Computed values

compound	space group	method	result
MoBiN3	Cmcm, orthorhombic	r²SCAN+SOC	cell volume V 293.5 Å³; number of atoms in the cell 20
ordered Ga0.5Al0.5N	P3m1, trigonal	DFT-LDA	cell volume V (4 atoms) 42.81 Å³; volume per atom 10.70 Å³
PtGeO2	P4/nmm, tetragonal	r²SCAN+rVV10	cell volume V 99.39 Å³; number of formula units Z 2; volume per atom 12.42 Å³
AlSc2N3	C2/m, monoclinic	PET-OMAD-S (machine-learned potential)	cell volume V 245.5 Å³; number of formula units Z 4
TaNb2C3	Immm, orthorhombic	r2SCAN meta-GGA	cell volume V (Z = 2) 134.5 Å³; volume per atom 11.21 Å³
Zn3PdCa2	R-3m, rhombohedral	HSE06 hybrid DFT	cell volume V (hexagonal axes) 359.7 Å³; number of atoms in the cell 18; volume per atom 19.98 Å³
scrutinyite (PbO2)	-	r2SCAN meta-GGA	cell volume V 165.3 Å³; number of formula units Z 4
AuCuRb2C4	P4/mmm, tetragonal	PET-MAD-S 1.6+D3(BJ) (machine-learned potential)	cell volume V 199.1 Å³; number of atoms in the cell 8